Formula	Space group	Theory	Remark	Result
NiCu4Ag4	#139	PBEsol+DMFT	-	electronic heat capacity coefficient 9.801 mJ/(mol K²)
VZrS2Se2	C2/m	PBEsol+DMFT	-	electronic heat capacity coefficient 25.212 mJ/(mol K²)
BaPdZnGe2	#119	r2SCAN	-	energy above hull (E_hull) 58 meV/atom; cohesive energy 3.63 eV per atom; N(EF) 0.36 per eV per atom; bare Sommerfeld coefficient 4.20 mJ/(mol K²); density ρ 7.07 g/cm^3
Y3Ni4Zn2	#12	r2SCAN	-	energy above hull (E_hull) 15 meV/atom; cohesive energy 4.18 eV per atom; N(EF) 0.63 per eV per atom; bare Sommerfeld coefficient 13.41 mJ/(mol K²); density ρ 6.68 g/cm^3
MgCr2Te4	#227	r2SCAN+rVV10	-	phonon contribution to the entropy (T = 50 K) 33.6 J/(mol K); phonon contribution to the entropy (T = 100 K) 94.5 J/(mol K); phonon contribution to the entropy (T = 200 K) 190.4 J/(mol K); phonon contribution to the entropy (T = 298 K) 254.8 J/(mol K); phonon contribution to the entropy (T = 600 K) 373.1 J/(mol K); phonon contribution to the entropy (T = 1000 K) 461.3 J/(mol K)
CoAg	#156	PBEsol+DMFT	-	electronic heat capacity coefficient 23.90 mJ/(mol K²)
YTi2Sn	Cmcm	r2SCAN	-	energy above hull (E_hull) 1 meV/atom; cohesive energy 4.67 eV per atom; N(EF) 0.47 per eV per atom; bare Sommerfeld coefficient 4.40 mJ/(mol K²); density ρ 5.61 g/cm^3; DFT+SOC formation energy -0.485 eV per atom
Ti2TaGe6	#21	PBEsol+DMFT	-	electronic heat capacity coefficient 7.398 mJ/(mol K²)
Sr3RhAu	P21/c	r2SCAN	-	energy above hull (E_hull) 22 meV/atom; cohesive energy 3.28 eV per atom; N(EF) 0.40 per eV per atom; bare Sommerfeld coefficient 4.75 mJ/(mol K²); density ρ 5.91 g/cm^3; DFT+SOC formation energy -0.430 eV per atom
CaYAuTe3	#12	r2SCAN+rVV10	-	energy above hull (E_hull) 79 meV/atom; cohesive energy 4.26 eV per atom; N(EF) 0.02 per eV per atom; bare Sommerfeld coefficient 0.30 mJ/(mol K²); density ρ 6.63 g/cm^3; DFT+SOC formation energy -1.267 eV per atom
W3MnB3	#63	r2SCAN+DMFT at 600 K with a fixed double counting	-	magnetic-ion share of the DMFT DOS at the gap edge where that share is smaller (0 if gapless or if a wide band sets the gap) 0.00 %; electronic heat capacity coefficient by DMFT 21.98 mJ/(mol K²)
scandium monoselenide (ScSe)	#187	r2SCAN	-	energy above hull (E_hull) 62 meV/atom; cohesive energy 5.05 eV per atom; N(EF) 0.28 per eV per atom; bare Sommerfeld coefficient 1.32 mJ/(mol K²); density ρ 4.96 g/cm^3
Hf2ZrNbN4	#119	PBEsol+DMFT	-	electronic heat capacity coefficient 7.664 mJ/(mol K²)
ScMo3Fe8	#156	r2SCAN	-	energy above hull (E_hull) 138 meV/atom; cohesive energy 4.76 eV per atom; N(EF) 0.77 per eV per atom; bare Sommerfeld coefficient 21.8 mJ/(mol K²); density ρ 8.08 g/cm^3
Rb2AgVS4	Fddd	r2SCAN+rVV10	-	phonon contribution to the entropy (T = 50 K) 57.6 J/(mol K); phonon contribution to the entropy (T = 100 K) 127.2 J/(mol K); phonon contribution to the entropy (T = 200 K) 229.6 J/(mol K); phonon contribution to the entropy (T = 298 K) 299.2 J/(mol K); phonon contribution to the entropy (T = 600 K) 432.0 J/(mol K); phonon contribution to the entropy (T = 1000 K) 532.0 J/(mol K)
La2Ni4Cu5	#69	r2SCAN	-	energy above hull (E_hull) 78 meV/atom; cohesive energy 4.31 eV per atom; N(EF) 0.42 per eV per atom; bare Sommerfeld coefficient 10.9 mJ/(mol K²); density ρ 8.02 g/cm^3
amorphous Ge17Te64Se19	-	r2SCAN+rVV10	a learned potential made the glass	phonon entropy at 300 K 5.71 k_B per atom; energy of zero-point motion 20.6 meV/atom
BiGeF7	P21	r2SCAN	-	Cv (T = 50 K) 44.1 J/(mol K); Cv (T = 100 K) 95.4 J/(mol K); Cv (T = 200 K) 158.4 J/(mol K); Cv (T = 298 K) 186.3 J/(mol K); Cv (T = 600 K) 213.3 J/(mol K); Cv (T = 1000 K) 220.5 J/(mol K)
La2MgNi4Sb3	#115	r2SCAN	-	energy above hull (E_hull) 45 meV/atom; cohesive energy 4.28 eV per atom; N(EF) 0.56 per eV per atom; bare Sommerfeld coefficient 13.2 mJ/(mol K²); density ρ 7.56 g/cm^3; DFT+SOC formation energy -0.699 eV per atom
NiGe	P63/mmc	r2SCAN	-	phonon contribution to the entropy (T = 50 K) 5.8 J/(mol K); phonon contribution to the entropy (T = 100 K) 20.2 J/(mol K); phonon contribution to the entropy (T = 200 K) 45.8 J/(mol K); phonon contribution to the entropy (T = 298 K) 63.8 J/(mol K); phonon contribution to the entropy (T = 600 K) 97.4 J/(mol K); phonon contribution to the entropy (T = 1000 K) 122.6 J/(mol K)
CaZnGe2N4	#82	r2SCAN	-	Cv (T = 50 K) 20.8 J/(mol K); Cv (T = 100 K) 58.4 J/(mol K); Cv (T = 200 K) 112.8 J/(mol K); Cv (T = 298 K) 144.8 J/(mol K); Cv (T = 600 K) 181.6 J/(mol K); Cv (T = 1000 K) 192.8 J/(mol K)
Hf4Ti3Nb	#25	r2SCAN	-	energy above hull (E_hull) 55 meV/atom; cohesive energy 5.70 eV per atom; N(EF) 0.89 per eV per atom; bare Sommerfeld coefficient 16.80 mJ/(mol K²); density ρ 9.90 g/cm^3; DFT+SOC formation energy 0.040 eV per atom
HfNbWC2	#160	PBEsol+DMFT	-	electronic heat capacity coefficient 3.155 mJ/(mol K²)
Y3Ni2Zn3	#189	PBEsol+DMFT	-	electronic heat capacity coefficient 12.152 mJ/(mol K²)
Sr2Au4ZnSi3	#115	r2SCAN	-	energy above hull (E_hull) 6 meV/atom; cohesive energy 3.81 eV per atom; N(EF) 0.40 per eV per atom; bare Sommerfeld coefficient 9.5 mJ/(mol K²); density ρ 9.19 g/cm^3; DFT+SOC formation energy -0.564 eV per atom
YPtAuGa2	#129	r2SCAN	-	energy above hull (E_hull) 11 meV/atom; cohesive energy 4.65 eV per atom; N(EF) 0.45 per eV per atom; bare Sommerfeld coefficient 5.35 mJ/(mol K²); density ρ 10.83 g/cm^3; DFT+SOC formation energy -0.875 eV per atom
Fr2NaAt	#123	r2SCAN+rVV10	-	energy above hull (E_hull) 52 meV/atom; N(EF) 0.32 per eV per atom; bare Sommerfeld coefficient 3.00 mJ/(mol K²); density ρ 4.57 g/cm^3; DFT+SOC formation energy -0.680 eV per atom
Ca3Co4Ga2	C2/m	PBEsol+DMFT	-	electronic heat capacity coefficient 78.966 mJ/(mol K²)
BaCu3S3	#223	r2SCAN	-	energy above hull (E_hull) 0.0 meV/atom; cohesive energy 4.14 eV per atom; N(EF) 0.29 per eV per atom; bare Sommerfeld coefficient 4.83 mJ/(mol K²); density ρ 5.21 g/cm^3
Sr4RhPt	#15	r2SCAN	-	energy above hull (E_hull) 11 meV/atom; cohesive energy 3.50 eV per atom; N(EF) 0.44 per eV per atom; bare Sommerfeld coefficient 6.24 mJ/(mol K²); density ρ 5.54 g/cm^3; DFT+SOC formation energy -0.429 eV per atom
CsClO3	R3m	r2SCAN	-	Cv (T = 50 K) 45.0 J/(mol K); Cv (T = 100 K) 66.0 J/(mol K); Cv (T = 200 K) 82.0 J/(mol K); Cv (T = 298 K) 94.0 J/(mol K); Cv (T = 600 K) 112.5 J/(mol K); Cv (T = 1000 K) 120.0 J/(mol K)
SrNiPtGe2	I-4m2	r2SCAN	-	energy above hull (E_hull) 52 meV/atom; cohesive energy 4.63 eV per atom; N(EF) 0.59 per eV per atom; bare Sommerfeld coefficient 7.00 mJ/(mol K²); density ρ 8.53 g/cm^3; DFT+SOC formation energy -0.642 eV per atom